At the r2SCAN level, ZrPdSi₃ (zirconium palladium silicide) [P2/m] shows an average Zr Bader charge of 1.59 e, an average Pd Bader charge of -1.47 e and an average Si Bader charge of -0.04 e. At the r2SCAN with HSE06 band edges level, a nitrogen dopant on an oxygen site (N_O) in Ca₂Zr₃O₈ (calcium zirconium oxide) [C2/m] (Wyckoff position 4i (0.1, 0, 0.41), at the chemical potential limit that most favours the defect) shows a defect formation energy of the +3 charge state for EF at the valence band edge of -0.60 eV, a defect formation energy of the 0 charge state for EF at the valence band edge of 2.18 eV and a defect formation energy of the -1 charge state for EF at the valence band edge of 4.26 eV. At the r2SCAN level, MgHg₂SeTe₂ [Immm] shows a DOS within ~0.2 eV of EF of 0.382 states/eV per atom. At the MACE-MPA-0 (machine-learned potential) level, the Hf-Nb-Ru-Zn compound HfNbRuZn [I4/mmm] ([001]–[110] shear strain: +1.12%) (remark: doubtful: it relaxed to a cell whose proportions differ from the given one's by over 8%) shows a strain energy of 0.269 meV/atom and a shear stress of 0.481 GPa.